Computed values

In2AlCrO6 [R3]
functional: r2SCAN+U
μ_0M_s: 0.33 T

La4SnAs2 [I-42d, no. 122]
functional: r2SCAN+rVV10
μ_0M_s: 0.031 T
DOS spin polarization at EF: 2 %

Y4Mg5 [I4/mmm, no. 139]
functional: DFT (r2SCAN)
μ_0M_s: 0.045 T
DOS spin polarization at EF: 34 %

EuLuCuTe3 [Cmcm, no. 63]
functional: r2SCAN+rVV10
μ_0M_s: 0.49 T

Ti6PtSn [Pm-3]
functional: DFT (r2SCAN)
μ_0M_s: 0.041 T
DOS spin polarization at EF: -5 %

CsNiFeF6 [Imma, no. 74]
functional: r2SCAN+U
μ_0M_s: 0.25 T

Ti4MoCo [Cmmm, no. 65]
functional: DFT (r2SCAN)
μ_0M_s: 0.40 T
DOS spin polarization at EF: 10 %

MnCu5Zn6 [Immm, no. 71]
functional: DFT (r2SCAN)
μ_0M_s: 0.30 T
DOS spin polarization at EF: -13 %

Sr4CrNb3O12 [Im-3m, no. 229]
functional: r2SCAN+U
μ_0M_s: 0.046 T
DOS spin polarization at EF: -100 %

TiMn2Co [F-43m, no. 216]
functional: DFT (r2SCAN)
μ_0M_s: 0.22 T
DOS spin polarization at EF: -99 %

Rb2U3S6 [C2/m, no. 12]
functional: r2SCAN+rVV10
μ_0M_s: 0.28 T
DOS spin polarization at EF: 100 %

MnCo2Pt9 [P4/mmm, no. 123]
functional: DFT (r2SCAN)
μ_0M_s: 0.72 T
DOS spin polarization at EF: 6 %

EuBiO2F [P2_1/m, no. 11]
functional: DFT (r2SCAN)
μ_0M_s: 0.84 T
DOS spin polarization at EF: 91 %

Cs3CePa3Se8 [R-3m]
functional: r2SCAN+rVV10
μ_0M_s: 0.13 T
DOS spin polarization at EF: 100 %

NiMn(OH)2Cl2 [P3m1, no. 156]
functional: r2SCAN+U+rVV10
μ_0M_s: 0.23 T

Na3V(BO3)(PO4) [P2_1/m, no. 11]
functional: r2SCAN+U
μ_0M_s: 0.15 T